Computed values

* monoclinic Sr2ZnO3 (space group #15): r2SCAN meta-GGA bulk over shear modulus 1.97, longitudinal sound speed 5.36 km/s, transverse sound speed 2.95 km/s, mean sound speed 3.29 km/s, Debye temperature 396 K, minimum lattice thermal conductivity 1.0 W/(m K)
* orthorhombic TaCoIrPt (space group #47): r2SCAN meta-GGA (remark: metallic, and in good metals electrons carry most of the heat) bulk over shear modulus 1.82, longitudinal sound speed 5.12 km/s, transverse sound speed 2.89 km/s, mean sound speed 3.21 km/s, Debye temperature 394 K, minimum lattice thermal conductivity 1.0 W/(m K)
* Ca3SbN (space group Pm-3m): r2SCAN meta-GGA bulk over shear modulus 1.16, longitudinal sound speed 6.01 km/s, transverse sound speed 3.81 km/s, mean sound speed 4.19 km/s, Debye temperature 440 K, minimum lattice thermal conductivity 0.94 W/(m K)
* sodalite-type Li4Ga3Si3O12Cl: r2SCAN meta-GGA bulk over shear modulus 1.86, longitudinal sound speed 5.82 km/s, transverse sound speed 3.26 km/s, mean sound speed 3.62 km/s, Debye temperature 455 K, minimum lattice thermal conductivity 1.2 W/(m K)
* trigonal CaLaNi2P2 (space group #164): r2SCAN meta-GGA (remark: metallic, and in good metals electrons carry most of the heat) bulk over shear modulus 1.96, longitudinal sound speed 5.61 km/s, transverse sound speed 3.09 km/s, mean sound speed 3.44 km/s, Debye temperature 388 K, minimum lattice thermal conductivity 0.94 W/(m K)
* orthorhombic Ca3YB24 (space group #65): r2SCAN meta-GGA (remark: metallic, and in good metals electrons carry most of the heat) bulk over shear modulus 1.75, longitudinal sound speed 10.1 km/s, transverse sound speed 5.77 km/s, mean sound speed 6.42 km/s, Debye temperature 887 K, minimum lattice thermal conductivity 2.6 W/(m K)
* Ta4W3Ru (space group Pmmm): r2SCAN meta-GGA (remark: metallic, and in good metals electrons carry most of the heat) bulk over shear modulus 2.30, longitudinal sound speed 4.91 km/s, transverse sound speed 2.58 km/s, mean sound speed 2.88 km/s, Debye temperature 337 K, minimum lattice thermal conductivity 0.86 W/(m K)
* monoclinic Fe3PdSb8 (space group #10): r2SCAN meta-GGA (remark: metallic, and in good metals electrons carry most of the heat) bulk over shear modulus 1.46, longitudinal sound speed 4.45 km/s, transverse sound speed 2.66 km/s, mean sound speed 2.95 km/s, Debye temperature 316 K, minimum lattice thermal conductivity 0.71 W/(m K)
* Ba2LuTaO6 (space group Fm-3m): r2SCAN meta-GGA bulk over shear modulus 1.62, longitudinal sound speed 5.91 km/s, transverse sound speed 3.44 km/s, mean sound speed 3.81 km/s, Debye temperature 463 K, minimum lattice thermal conductivity 1.2 W/(m K)
* rhombohedral MgAg3Au2 (space group #155): r2SCAN meta-GGA (remark: metallic, and in good metals electrons carry most of the heat) bulk over shear modulus 3.57, longitudinal sound speed 3.56 km/s, transverse sound speed 1.61 km/s, mean sound speed 1.81 km/s, Debye temperature 208 K, minimum lattice thermal conductivity 0.56 W/(m K)
* tetragonal FeRh4Al3 (space group #123): r2SCAN meta-GGA (remark: metallic, and in good metals electrons carry most of the heat) bulk over shear modulus 1.92, longitudinal sound speed 6.52 km/s, transverse sound speed 3.62 km/s, mean sound speed 4.03 km/s, Debye temperature 507 K, minimum lattice thermal conductivity 1.4 W/(m K)
* tetragonal YFe8Al4 (space group #139): r2SCAN meta-GGA (remark: metallic, and in good metals electrons carry most of the heat) bulk over shear modulus 1.87, longitudinal sound speed 5.93 km/s, transverse sound speed 3.32 km/s, mean sound speed 3.69 km/s, Debye temperature 456 K, minimum lattice thermal conductivity 1.2 W/(m K)
* Cs3HSe2O8 (space group C2/c): r2SCAN meta-GGA bulk over shear modulus 2.30, longitudinal sound speed 2.83 km/s, transverse sound speed 1.49 km/s, mean sound speed 1.66 km/s, Debye temperature 183 K, minimum lattice thermal conductivity 0.44 W/(m K)
* monoclinic HfSe3 (space group #11): r²SCAN+rVV10 bulk over shear modulus 1.61, longitudinal sound speed 3.13 km/s, transverse sound speed 1.83 km/s, mean sound speed 2.03 km/s, Debye temperature 210 K, minimum lattice thermal conductivity 0.46 W/(m K)
* trigonal SrIr2P2 (space group #154): r2SCAN meta-GGA bulk over shear modulus 2.43, longitudinal sound speed 4.81 km/s, transverse sound speed 2.48 km/s, mean sound speed 2.78 km/s, Debye temperature 312 K, minimum lattice thermal conductivity 0.77 W/(m K)
* Bi2CuSnSe5 (space group Cmc21): r²SCAN+rVV10 (remark: metallic, and in good metals electrons carry most of the heat) bulk over shear modulus 2.01, longitudinal sound speed 2.93 km/s, transverse sound speed 1.60 km/s, mean sound speed 1.79 km/s, Debye temperature 180 K, minimum lattice thermal conductivity 0.39 W/(m K)
* hexagonal ScIr3B4 (space group #176): r2SCAN meta-GGA (remark: metallic, and in good metals electrons carry most of the heat) bulk over shear modulus 2.38, longitudinal sound speed 5.78 km/s, transverse sound speed 3.00 km/s, mean sound speed 3.36 km/s, Debye temperature 453 K, minimum lattice thermal conductivity 1.3 W/(m K)
* monoclinic InCl3 (space group #12): r²SCAN+rVV10 bulk over shear modulus 1.82, longitudinal sound speed 2.92 km/s, transverse sound speed 1.65 km/s, mean sound speed 1.83 km/s, Debye temperature 183 K, minimum lattice thermal conductivity 0.39 W/(m K)
* tetragonal Mg6RhPt (space group #139): r2SCAN meta-GGA (remark: metallic, and in good metals electrons carry most of the heat) bulk over shear modulus 1.72, longitudinal sound speed 4.59 km/s, transverse sound speed 2.62 km/s, mean sound speed 2.92 km/s, Debye temperature 327 K, minimum lattice thermal conductivity 0.78 W/(m K)
* La9Ga4 (space group I4/m): r2SCAN meta-GGA (remark: metallic, and in good metals electrons carry most of the heat) bulk over shear modulus 2.60, longitudinal sound speed 3.09 km/s, transverse sound speed 1.56 km/s, mean sound speed 1.75 km/s, Debye temperature 166 K, minimum lattice thermal conductivity 0.35 W/(m K)
* rhombohedral RbZnP3O9 (space group #155): r2SCAN meta-GGA bulk over shear modulus 1.56, longitudinal sound speed 5.68 km/s, transverse sound speed 3.34 km/s, mean sound speed 3.70 km/s, Debye temperature 438 K, minimum lattice thermal conductivity 1.1 W/(m K)
* hexagonal La3RhCu2In3 (space group #189): r2SCAN meta-GGA (remark: metallic, and in good metals electrons carry most of the heat) bulk over shear modulus 3.35, longitudinal sound speed 3.52 km/s, transverse sound speed 1.62 km/s, mean sound speed 1.83 km/s, Debye temperature 190 K, minimum lattice thermal conductivity 0.46 W/(m K)
* orthorhombic Y2CoIrZn (space group #44): r2SCAN meta-GGA (remark: metallic, and in good metals electrons carry most of the heat) bulk over shear modulus 2.72, longitudinal sound speed 4.24 km/s, transverse sound speed 2.11 km/s, mean sound speed 2.36 km/s, Debye temperature 262 K, minimum lattice thermal conductivity 0.65 W/(m K)
* LaMg6Ag (space group R-3m): r2SCAN meta-GGA (remark: metallic, and in good metals electrons carry most of the heat) bulk over shear modulus 2.03, longitudinal sound speed 4.47 km/s, transverse sound speed 2.44 km/s, mean sound speed 2.72 km/s, Debye temperature 280 K, minimum lattice thermal conductivity 0.62 W/(m K)
* Sn4BiSb2 (space group R-3m): r²SCAN+rVV10 (remark: metallic, and in good metals electrons carry most of the heat) bulk over shear modulus 1.70, longitudinal sound speed 3.40 km/s, transverse sound speed 1.95 km/s, mean sound speed 2.17 km/s, Debye temperature 209 K, minimum lattice thermal conductivity 0.42 W/(m K)
* tetragonal La2Pd4Ga3Sn (space group #115): r2SCAN meta-GGA (remark: metallic, and in good metals electrons carry most of the heat) bulk over shear modulus 5.15, longitudinal sound speed 3.97 km/s, transverse sound speed 1.56 km/s, mean sound speed 1.77 km/s, Debye temperature 193 K, minimum lattice thermal conductivity 0.53 W/(m K)
* rhombohedral FePd4Ag2 (space group #166): r2SCAN meta-GGA (remark: metallic, and in good metals electrons carry most of the heat) bulk over shear modulus 2.99, longitudinal sound speed 4.51 km/s, transverse sound speed 2.17 km/s, mean sound speed 2.44 km/s, Debye temperature 293 K, minimum lattice thermal conductivity 0.80 W/(m K)
* orthorhombic Cu2CoO3 (space group #59): r²SCAN+U bulk over shear modulus 2.31, longitudinal sound speed 5.30 km/s, transverse sound speed 2.78 km/s, mean sound speed 3.11 km/s, Debye temperature 427 K, minimum lattice thermal conductivity 1.3 W/(m K)
* BaZn2AlSi (space group I4mm): r2SCAN meta-GGA (remark: metallic, and in good metals electrons carry most of the heat) bulk over shear modulus 1.42, longitudinal sound speed 4.78 km/s, transverse sound speed 2.88 km/s, mean sound speed 3.18 km/s, Debye temperature 341 K, minimum lattice thermal conductivity 0.76 W/(m K)
* tetragonal Ca5Ge2Si (space group #140): r2SCAN meta-GGA (remark: metallic, and in good metals electrons carry most of the heat) bulk over shear modulus 1.38, longitudinal sound speed 5.40 km/s, transverse sound speed 3.28 km/s, mean sound speed 3.62 km/s, Debye temperature 359 K, minimum lattice thermal conductivity 0.73 W/(m K)
* orthorhombic Mg2NbN3 (space group #36): r2SCAN meta-GGA bulk over shear modulus 2.39, longitudinal sound speed 7.09 km/s, transverse sound speed 3.67 km/s, mean sound speed 4.11 km/s, Debye temperature 519 K, minimum lattice thermal conductivity 1.4 W/(m K)
* trigonal HgCdSe2 (space group #156): r²SCAN+rVV10 bulk over shear modulus 4.11, longitudinal sound speed 3.22 km/s, transverse sound speed 1.38 km/s, mean sound speed 1.56 km/s, Debye temperature 152 K, minimum lattice thermal conductivity 0.36 W/(m K)